Simulation summary

Calculations on Ca2VO4 [Pbam] (spins alternating (010) planes) with r²SCAN+rVV10 (remark: doubtful: it includes the strain energy of another functional's geometry) yield an energy relative to the ferromagnetically initialized configuration of -0.05 meV per V atom.